DFT results

When Ga₂In₃Sr [Immm] is calculated with DFT (r2SCAN), the distance to the convex hull is 90 meV per atom, the atomization energy per atom is 2.73 eV atom⁻¹, the DOS at EF is 0.35 per eV per atom, the γ_bare is 4.92 mJ/(mol K²) and the calculated density is 6.24 g cm⁻³.
When CoBaSb₂ [Cmcm] is calculated with r2SCAN+rVV10, the distance to the convex hull is 110 meV per atom, the atomization energy per atom is 3.78 eV atom⁻¹, the DOS at EF is 0.49 per eV per atom, the γ_bare is 4.60 mJ/(mol K²), the calculated density is 7.02 g cm⁻³ and the SOC-corrected formation energy is -0.578 eV atom⁻¹.
We ran PBEsol+DMFT on ZrRhAl5 [P4/mmm] and found that its coefficient of the T-linear term in the electronic heat capacity is 5.369 mJ/(mol K²).
We ran r2SCAN+rVV10 on non-crystalline Si₂₅.₈La₇.₃Al₅.₄O₄₃N₁₈.₄ (remark: a learned potential made the glass) and found that its vibrational contribution to the entropy at 300 K is 1.78 k_B per atom and its zero-point vibrational energy (ZPVE) is 95.5 meV per atom.